Simulation summary

NiRhIr₂ (C2/m) by r2SCAN -> nickel electric field gradient (V_zz) 0.78 ×10²¹ V/m², absolute value of eQV_zz/h at the nickel nucleus 3.05 MHz, highest ν_NQR(Ni) 1.61 MHz, Rh quadrupolar asymmetry parameter η_Q 0.98
C₁₀H₂₀MoN₂O₂ (P-1) by HSE06 -> calculated direct band gap 3.08 eV, calculated band-gap energy (incl. SOC) 3.07 eV
YLF (yttrium lithium fluoride), single point on the r2SCAN geometry by G0W0 from PBE -> calculated bandgap 12.11 eV [experimental value: band gap 10.5 eV]
V₂Au (C2/m) by PBEsol (remark: without LO-TO splitting) -> top zone-centre optical mode 309 1/cm
AuSn₂Bi(11-20) slab (R3m), 4.3 Å thick film by PBEsol -> surface energy σ 0.49 J m-2
SrCu₂Sb₂ (I4/mmm), 121Sb Mössbauer resonance by r2SCAN -> Sb isomer shift relative to InSb 0.60 mm/s, electric quadrupole interaction parameter eQV_zz for antimony -11.17 mm/s, antimony electric field gradient (V_zz) 25.5 ×10²¹ V/m², Sb quadrupolar asymmetry parameter η_Q 0.00
ordered CdS₀.₇₅Se₀.₂₅ (Pc) by r2SCAN -> average volume per atom 26.3 Å³/atom
B2 HoHg(100) on top of cubic zirconium carbide (100) by r²SCAN+rVV10 -> work of separation 2.47 J m-2, minimum interfacial distance 2.42 Å, junction contact potential -0.57 eV